Computed values

With PBEsol, we obtain for tetragonal CoRhSi4 (P4/mmm, no. 123) a volume of the conventional unit cell (Z = 1) of 81.65 Å³.

Calculations on cubic Sc3S4 (I-43d, no. 220) with MACE-MPA-0 (machine-learned potential) yield a volume of the unit cell of 500.0 Å³ and a number of atoms in the cell of 28.

With r2SCAN+rVV10, we obtain for monoclinic Na2Tl10O5I2 (C2/m, no. 12) a cell volume V (38 atoms) of 980.8 Å³ and a volume per atom of 25.81 Å³.

Calculations on tetragonal V5Pt4Ni (P4/mmm, no. 123) with PBEsol yield a conventional cell volume of 133.7 Å³ and a number of atoms in the cell of 10.

Calculations on tetragonal LiCdH2 (P4/mmm, no. 123) with LAK yield a conventional cell volume (Z = 1) of 52.15 Å³.

Calculations on tetragonal TmMn4B4 (P42/n, no. 86) with PBE yield a unit cell volume of 191.5 Å³ and a number of atoms in the cell of 18.

Calculations on tetragonal AlNiCu (P4mm, no. 99) with SevenNet-0 (machine-learned potential) yield a unit cell volume (6 atoms) of 74.20 Å³ and a volume per atom of 12.37 Å³.

With PET-OMAD-S+D3(BJ) (machine-learned potential), we obtain for trigonal BeZn2Te3 (P3m1, no. 156) a conventional cell volume of 150.6 Å³ and a number of atoms in the cell of 6.